Calculated properties

crystal	symmetry	method	remark	result
orthorhombic strontium hafnium oxide	Cmcm	PBEsol	-	unit-cell volume (Z = 4) 265.6 Å³
hexagonal Mg6Se5S	P-62m	MACE-MPA-0 (machine-learned potential)	-	unit-cell volume 246.8 Å³; number of formula units Z 1
rhombohedral BiRhBa4	R-3m	r2SCAN+rVV10	-	unit-cell volume (hexagonal axes) 752.0 Å³; number of formula units Z 3
rhombohedral ZnSnPb5Se7	R3m	PET-OMAD-S (machine-learned potential)	-	unit-cell volume (hexagonal axes) 1113 Å³; number of atoms in the cell 42
Au3In3N2P2	P4mm	PET-MAD-S 1.6 (machine-learned potential)	-	unit-cell volume 193.2 Å³; number of atoms in the cell 10; volume per atom 19.32 Å³
triclinic AlBiCu2OSe3	P1	LDA	-	unit-cell volume 157.2 Å³; number of formula units Z 1
half-Heusler SnAuMg	-	LDA	-	unit-cell volume (Z = 4) 256.9 Å³
trigonal ZrW2S5Te	P3m1	GFN1-xTB (tight binding)	doubtful: it relaxed to a cell whose proportions differ from the given one's by over 8%	unit-cell volume 167.6 Å³; number of formula units Z 1
tetragonal InCu15LiB15S32	P-4	B3LYP	-	unit-cell volume 976.0 Å³; number of formula units Z 1
cubic TaSr6O8	Fm-3m	PBEsol	-	unit-cell volume 1030 Å³; number of formula units Z 4; volume per atom 17.17 Å³
ZrGe3O8	P2	HISS	-	unit-cell volume 116.4 Å³; number of atoms in the cell 12
HfSb	P213	PBEsol	-	unit-cell volume (8 atoms) 172.0 Å³; volume per atom 21.50 Å³
tetragonal ZnMgS2	I-42d	HISS	-	unit-cell volume 336.3 Å³; number of formula units Z 4
orthorhombic NiNd2B10	Pbam	PBE	-	unit-cell volume (26 atoms) 264.9 Å³
HfBe2	P6/mmm	PBEsol	-	unit-cell volume (3 atoms) 38.49 Å³
La2MgRu2	C2/c	r2SCAN	-	unit-cell volume (20 atoms) 466.2 Å³
tetragonal Pt6CrSb	P4/mmm	MACE-MPA-0 (machine-learned potential)	-	unit-cell volume 128.6 Å³; number of formula units Z 1; volume per atom 16.07 Å³
triclinic Ni5Li3O10	P1	r2SCANh	-	unit-cell volume 163.3 Å³; number of atoms in the cell 18; volume per atom 9.070 Å³
KNaRb2Se2	P4mm	r2SCAN	-	unit-cell volume 217.6 Å³; number of formula units Z 1
orthorhombic PtRuW2	Cmmm	rSCAN	-	unit-cell volume 118.9 Å³; number of atoms in the cell 8
RhCuZn4	C2/m	r2SCAN	-	unit-cell volume (Z = 2) 158.5 Å³
orthorhombic W5V6Ta	Immm	r2SCAN	-	unit-cell volume (Z = 2) 350.6 Å³
orthorhombic Hg2CdMgS4	Pmm2	r2SCAN	-	unit-cell volume 200.1 Å³; number of formula units Z 1; volume per atom 25.01 Å³
trigonal Ga3AsSb2	P-3m1	PBEsol	-	unit-cell volume 129.9 Å³; number of atoms in the cell 6
Ir5Pt3	P4/mmm	vdW-DF3-opt2	-	unit-cell volume (8 atoms) 117.5 Å³
trigonal CrBi2S4	P3	r2SCAN+rVV10	-	unit-cell volume (Z = 8) 1319 Å³
GeS2	Fdd2	PBEsol	-	unit-cell volume (72 atoms) 1981 Å³
Sb4SeTe5	C2/m	r2SCAN+D3(BJ)	-	unit-cell volume 636.7 Å³; number of atoms in the cell 20; volume per atom 31.83 Å³
trigonal Ga3Mg4	P-3	r2SCAN	-	unit-cell volume (Z = 3) 409.7 Å³
cubic In2Mg6N	Fm-3m	PET-OMAD-S (machine-learned potential)	-	unit-cell volume 686.9 Å³; number of formula units Z 4
rhombohedral HfO3	R-3m	r2SCAN	-	unit-cell volume (hexagonal axes) 202.3 Å³; number of atoms in the cell 12
TlSe3Cl	P2	r2SCAN+rVV10	-	unit-cell volume (Z = 1) 143.8 Å³